- 4H-zinc sulfide: r²SCANh magnetic moment 0.00 μB per atom